PBEsol run on CdSe (space group P21/m), at 1.5 GPa finished: lowest optical phonon at the zone centre (negative if imaginary) = 27.59 cm⁻¹
r²SCAN with spin–orbit coupling run on orthorhombic Y2Se2S (space group Cmcm), n-type carriers (remark: The undoped crystal's own electrons and holes change the coefficient by 10 μV/K or more up to 10¹⁸ per cm³ at 900 K, and the second set's often at heavier doping and lower temperature too. Those values hang on the gap, and on giving electrons and holes the same relaxation time. r2SCAN usually makes a gap too narrow. HSE06 gives these bands a gap of 1.27 eV) finished: Seebeck coefficient at 300 K (doping 1e+18 per cm³) = -425 μV/K, Seebeck coefficient at 300 K (doping 1e+19 per cm³) = -233 μV/K, Seebeck coefficient at 300 K (doping 1e+20 per cm³) = -79 μV/K